Simulation summary

Al5Ba (P6/mmm) by DFT (PBEsol) → volume of the unit cell (6 atoms) 133.6 Å³, volume per atom 22.27 Å³
PtCaSr3 (Cm) by DFT (r2SCAN) → volume of the unit cell 800.4 Å³, number of atoms in the cell 20, volume per atom 40.02 Å³
Mo5WN3 (P3m1) by PET-OMAD-S (machine-learned potential) → unit cell volume (9 atoms) 105.1 Å³, volume per atom 11.67 Å³
CoNiO2F (P-1) by r²SCAN+rVV10 → cell volume V (10 atoms) 94.60 Å³, volume per atom 9.460 Å³
YCo2Ge2 (I4/mmm) by SevenNet-0 (machine-learned potential) → cell volume (10 atoms) 159.5 Å³, volume per atom 15.95 Å³
Sn2KCsAs2 (P3m1) by DFT (r2SCAN) → unit-cell volume 203.5 Å³, number of formula units Z 1, volume per atom 33.92 Å³
IrMnO4 (P2/m) by rVV10 → volume of the unit cell 69.04 Å³, number of atoms in the cell 6, volume per atom 11.51 Å³
C4H10Se (P1) by r²SCAN+D3(BJ) → volume of the unit cell 273.3 Å³, number of atoms in the cell 30
chalcopyrite copper aluminum selenide (I-42d) by r²SCANh → cell volume V 345.6 Å³, number of formula units Z 4, volume per atom 21.60 Å³
KCu4F8 (C2/m) by DFT (r2SCAN) → unit cell volume (26 atoms) 431.6 Å³
LiInS2 (lithium indium disulfide) (P3m1) by r²SCAN+D3(BJ) → cell volume (4 atoms) 89.55 Å³
Ni3FeB5 (Cmcm) by DFT (r2SCAN) → conventional cell volume (36 atoms) 281.9 Å³
AlMgCuSe3 (Cm) by SevenNet-l3i5 (machine-learned potential) → unit cell volume (12 atoms) 285.7 Å³, volume per atom 23.81 Å³
Bi2Mo5O18 (C2) by r²SCAN+rVV10 → unit cell volume (Z = 2) 773.0 Å³
AlSiCN (P3m1) by r²SCAN+rVV10 → unit cell volume 42.40 Å³, number of formula units Z 1, volume per atom 10.60 Å³
ordered W0.5Mo0.5O3 (Pmma) by DFT (PBE) → unit cell volume 231.1 Å³, number of atoms in the cell 16, volume per atom 14.45 Å³